Simulation summary

1. FrFe(SO4)2 in P-3: r2SCAN+U absolute value of the spin moment μ_S at the Fe site (SOC included) 4.07 μB
2. SrCu7O12 in Im-3, Ni substituting for Cu (4-fold site), 1 in 14: DFT (r2SCAN) substitution energy E_sub -0.74 eV
3. ZnInON in Pmc21, at 600 K: DFT (r2SCAN) cubic anharmonicity of the forces at classical thermal amplitudes as a percentage of the harmonic term 28, Γ_4ph as a percentage of Γ_total for heat-carrying phonons 15, off-diagonal contribution to lattice thermal conductivity in percent 2
4. C2H6SeSCl2 in P21: r2SCAN+rVV10 E above hull 43 meV/atom, cohesive energy 3.43 eV atom⁻¹, density ρ 2.12 g/cm³
5. Sc2V2O7 in C2/m: hybrid DFT (HSE06) calculated minimum direct band gap 1.53 eV
6. RbLi2(BH4)3 in P6222: DFT (r2SCAN) average volume of rubidium atoms by Bader partitioning 27.6 Å3, average volume of lithium atoms by Bader partitioning 3.6 Å3, average volume of boron atoms by Bader partitioning 3.9 Å3, average volume of hydrogen atoms by Bader partitioning 11.0 Å3
7. CoNiCu in P-3m1: DFT-PBEsol K_0 212 GPa
8. Re2C in P63/mmc: DFT (r2SCAN) calculated band-gap energy 0.00 eV
9. Sr3Cr2HfO9 in C2: r2SCAN+U shear modulus 110 GPa, tensile modulus 274 GPa, Poisson coefficient 0.24, density ρ 6.35 g/cm³, bulk modulus (K) 178 GPa, elastic anisotropy index Aᵁ 0.01
10. Ba4AsPO in Cmcm, holes: r2SCAN + spin-orbit coupling (remark: The undoped crystal's own electrons and holes change the coefficient by 10 μV/K or more up to 10¹⁸ per cm³ at 900 K, and the second set's often at heavier doping and lower temperature too. Those values hang on the gap, and on giving electrons and holes the same relaxation time. r2SCAN usually makes a gap too narrow. HSE06 gives these bands a gap of 1.19 eV) S (600 K, doping 1e+18 cm⁻³) 614 μV K⁻¹, S (600 K, doping 1e+19 cm⁻³) 419 μV K⁻¹, S (600 K, doping 1e+20 cm⁻³) 248 μV K⁻¹, S (600 K, doping 1e+21 cm⁻³) 119 μV K⁻¹
11. HfZrNi in Fddd: DFT (r2SCAN) interband contribution to ε_2 at 0.5 eV 101, interband contribution to ε_2 at 0.75 eV 72, interband contribution to ε_2 at 1 eV 57, interband contribution to ε_2 at 1.25 eV 45, interband contribution to ε_2 at 1.5 eV 36, interband contribution to ε_2 at 2 eV 23
12. LuBi2O4I in P4/mmm, conduction-band electrons: HSE06 + spin-orbit coupling S (300 K, doping 1e+18 cm⁻³) -329 μV K⁻¹, S (300 K, doping 1e+19 cm⁻³) -148 μV K⁻¹, S (300 K, doping 1e+20 cm⁻³) -41 μV K⁻¹